Compound & Symmetry & Functional & Result \\
\hline
titanium oxide (Ti$_{5}$O$_{7}$) & C2/m, #12 & r2SCAN & volume of the conventional unit cell 243.4 Å³; number of atoms in the cell 24; volume per atom 10.14 Å³ \\
intermetallic Fe$_{4}$Ir$_{2}$GaSn & P-4m2, #115 & r2SCAN & volume of the conventional unit cell 110.1 Å³; number of formula units Z 1 \\
intermetallic AlMoCo$_{6}$ & P-6m2, #187 & EAM (force field) & unit cell volume 98.18 Å³; number of formula units Z 1; volume per atom 12.27 Å³ \\
intermetallic Hf$_{4}$Ni$_{3}$ & P6/mmm, #191 & r²SCAN+rVV10 & volume of the conventional unit cell (7 atoms) 112.3 Å³; volume per atom 16.05 Å³ \\
AlGa$_{2}$B$_{2}$P$_{5}$ & R3m, #160 & PET-OMAD-S (machine-learned potential) & conventional cell volume (hexagonal axes) 496.4 Å³; number of atoms in the cell 30 \\
ordered WS$_{1.5}$Te$_{0.5}$ & P3m1, #156 & PET-OMat-S+D3(BJ) (machine-learned potential) & conventional cell volume 114.7 Å³; number of atoms in the cell 6 \\
intermetallic CuAl$_{5}$ & C2/m, #12 & r2SCAN & unit cell volume (Z = 2) 181.6 Å³; volume per atom 15.13 Å³ \\
magnesium bismuth oxide (MgBi$_{2}$O$_{6}$) & C2/m, #12 & r2SCAN & unit cell volume 246.0 Å³; number of formula units Z 2; volume per atom 13.67 Å³ \\